Computed values

r2SCAN+U run on Cu3KO4 (space group P4/mmm, tetragonal) finished: conventional cell volume = 115.4 Å³, number of formula units Z = 1
DFT-r2SCAN run on Cu2Ge4SbAs5 (space group Cm) finished: conventional cell volume (24 atoms) = 551.2 Å³